Computed values

RbGd2F7 (No. 12) | PBE | magnetic moment 14.0 μB/formula unit
Ni3Ir (Pmm2) | PBEsol (remark: doubtful) | magnetic moment per formula unit 2.03 μB
Li6NiOF6 (No. 139) | r²SCAN | total magnetic moment 0.00 μB per formula unit
K2SnTe5 (No. 140) | r²SCAN | net magnetic moment 0.00 μB/formula unit
NiAuSe4 (P2/m) | r²SCAN | total magnetic moment per formula unit 1.00 μB
AgHg2BSe4 (No. 82) | HSE06+D3 | total magnetic moment 0.00 μB/formula unit
FeCoGe4 (No. 65) | HSE06 | magnetic moment 1.60 μB per formula unit
Ba2NiCu (No. 194) | r²SCAN | net magnetic moment 0.00 μB/formula unit
dicesium plutonyl tetrachloride (Cs2PuO2Cl4) (No. 12) | r2SCAN+rVV10 | magnetic moment 2.00 μB/formula unit
scheelite-type neodymium orthoarsenate | r²SCAN (remark: 4f moments left out) | total spin moment per formula unit 0.00 μB
CeIr2 (Fd-3m) | vdW-DF2 | total magnetic moment per formula unit 0.00 μB
Nb2NiSi2 (Immm) | r²SCAN | net moment 0.00 μB/formula unit
NiGeO3 (No. 148) | PBEsol | net moment per formula unit 0.00 μB
ScCdIn2 (P4/mmm) | r2SCAN+rVV10 | magnetic moment per formula unit 0.00 μB
Mg3B14C6N8 (P-3) | r²SCAN | net moment 0.00 μB/formula unit
AlCoNiCu (Pmmm) | r²SCAN (remark: another spin order may be lower) | net magnetic moment 1.01 μB/formula unit
BiCd2As3Cl4 (No. 6) | r2SCAN+D4 | total spin moment 0.00 μB/formula unit
Ni6AlGe (P4/mmm) | r²SCAN | total spin moment 1.29 μB/formula unit
RbPaS2 (R-3m) | r2SCAN+rVV10 | magnetic moment 0.00 μB per formula unit
Bi4MnS7 (No. 12) | r²SCAN | net moment 0.00 μB/formula unit
Nb2O3Br4 (C2) | r2SCAN+rVV10 | magnetic moment 0.00 μB/formula unit
UAu2Al2 (Cmme) | PBEsol (remark: not the ground state) | total magnetic moment per formula unit 2.37 μB
TaMoTe3I (Pmna) | r2SCAN+rVV10 | magnetic moment per formula unit 0.00 μB
MoW5Co2 (No. 115) | PBEsol (remark: another spin order may be lower) | magnetic moment 2.32 μB per formula unit
LiGaSn (No. 186) | r²SCAN | total magnetic moment per formula unit 0.00 μB
MgRu (No. 150) | r²SCAN (remark: the magnetic order is undecided) | magnetic moment per formula unit 0.00 μB
Mn3Co3Pt2 (No. 99) | PBE (remark: not the ground state) | net magnetic moment per f.u. 16.48 μB
RuPt3Ni2 (No. 12) | PBE (remark: another spin order may be lower) | net magnetic moment 1.92 μB/formula unit
WPF5 (No. 2) | r²SCAN | magnetic moment 0.00 μB/formula unit
GaB2 (No. 191) | r2SCAN+rVV10 | M_tot 0.00 μB per formula unit
MnIr3 (No. 12) | r²SCAN | magnetic moment per formula unit 0.00 μB
LaEr3CO4 (Cmc21) | PBE (remark: 4f moments left out) | magnetic moment per formula unit 0.00 μB